DFT (PBEsol) gives AlNiMnW (space group F-43m) (strained +1.5% in shear between [001] and [110]) a lowest zone-center optical phonon frequency (negative if imaginary) of 178.9 cm-1.